Simulation summary

DFT (PBEsol) run on AgInSeTe [R3m, No. 160], -2.4% equibiaxial strain in (0001) (remark: doubtful) finished: average Fermi velocity = 3.536 10⁵ m/s
DFT (PBEsol) run on Ag2PdSn [P3m1] (remark: doubtful) finished: average Fermi velocity = 7.850 10⁵ m/s
DFT (r2SCAN) run on MgCd2Sn [P4/mmm] (remark: doubtful) finished: average Fermi velocity = 11.88 10⁵ m/s
optB86b-vdW run on ScNb2Si [P4/mmm, No. 123], cell parameters taken from ScNb2Al (remark: doubtful) finished: average Fermi velocity = 2.861 10⁵ m/s
LDA+SOC run on ZrZnPb2 [P4/mmm, No. 123], at a pressure of 1.5 GPa (remark: doubtful) finished: average Fermi velocity = 5.186 10⁵ m/s
HSEsol run on Ag2AuIn [R3m, No. 160], cell parameters taken from Ag2ZnIn (remark: doubtful) finished: average Fermi velocity = 12.36 10⁵ m/s
WC run on CaIn2Sb [P4/mmm, No. 123] (remark: doubtful) finished: average Fermi velocity = 7.477 10⁵ m/s
vdW-DF-cx run on TiPtNiZn [I-4m2, No. 119], uniaxial strain ∥ [100]: -2.25% finished: average Fermi velocity = 1.668 10⁵ m/s, strain energy = 1.320 meV/atom, uniaxial normal stress (compression negative) = -1.537 GPa
LAK run on PbSiC2 [Pmm2, No. 25] (remark: doubtful) finished: average Fermi velocity = 7.215 10⁵ m/s
WC run on B2 IrAl [Pm-3m], +1.5% uniaxial strain along [001] (remark: doubtful) finished: average Fermi velocity = 4.104 10⁵ m/s
DFT (r2SCAN) run on Au2CuZn [P4/mmm, No. 123] (remark: doubtful) finished: average Fermi velocity = 12.17 10⁵ m/s
DFT (PBEsol) run on CuSi [Immm, No. 71], at a pressure of 10 GPa (remark: doubtful) finished: average Fermi velocity = 8.142 10⁵ m/s
DFT (PBEsol) run on LuBi [Pm-3m] (remark: doubtful) finished: average Fermi velocity = 4.564 10⁵ m/s
HSE12 run on CV2 [P-3m1, No. 164] (remark: doubtful) finished: average Fermi velocity = 3.095 10⁵ m/s
rSCAN run on B2 PtAl finished: average Fermi velocity = 10.88 10⁵ m/s